DFT results

We ran r²SCAN+rVV10 on a film of Hf(10-10) on TmTl(111), lattice match 3 and found that its work of separation is 2.58 J/m², its shortest distance across is 2.96 Å and its contact potential is 1.01 eV.
When an In atom occupying a Cd lattice site in tetragonal ordered Mg0.5Cd0.5SiP2 (I-4) (in the growth that favours it most) is calculated with r²SCAN with HSE06 band edges, the formation energy with Fermi level in mid gap is -0.12 eV.